First-principles data

With r²SCAN+U, we obtain for VZnP2O7 in P2_1/c a modulus of the vanadium nuclear quadrupole coupling e²Qq/h of 2.07 MHz and a position of the highest-frequency peak in the vanadium NQR spectrum of 0.424 MHz.
Calculations on Ga2Ca3N4 in C2/m with r2SCAN yield a minimum Ga–N interatomic distance of 1.89 angstrom and a minimum Ca–N interatomic distance of 2.41 angstrom.
With HSE06+SOC, we obtain for hole-type charge carriers in In2Ba3O5F2 in I4/mmm a thermoelectric power at room temperature and a carrier density of 1e+18 cm⁻³ of 563 uV/K, a thermoelectric power at room temperature and a carrier density of 1e+19 cm⁻³ of 365 uV/K, a thermoelectric power at room temperature and a carrier density of 1e+20 cm⁻³ of 168 uV/K and a thermoelectric power at room temperature and a carrier density of 1e+21 cm⁻³ of 26 uV/K.
Calculations on a (110)-oriented GaCu2Zr surface in Fm-3m (6.5 Å thick) with HSE06 (remark: doubtful: it includes the strain energy of another functional's geometry) yield a surface energy of 1.7 J m⁻².
Calculations on TiIn2NaI6 in P1 with r²SCAN+U+rVV10 yield an effective density of states in the valence band at room temperature of 1.3e+20 cm^-3, an energy separation to the next valence band of the same spin of 0.11 eV and an energy offset to the valence-band maximum of the other spin channel of 0.12 eV.
Calculations on C12H10Cl2N2S2 in Cc with r²SCAN+rVV10 shifted to the HSE06 gap yield a refractive index at 589 nm normal to the ab plane of 1.84, a refractive index for 589 nm light polarised parallel to the a-axis of 2.06 and a refractive index along the b axis at 589 nm of 2.26.
Calculations on P63/mmc Ti(10-10) on Fm-3m SrS(100) with r²SCAN+rVV10 yield a minimum atom–atom distance between film and substrate of 2.63 angstrom and an interface dipole potential step ΔV of 2.16 eV.
With r2SCAN, we obtain for MgYb2Si2 in P4/mbm a density of states at the Fermi energy including spin-orbit interaction of 2.13 per eV per atom.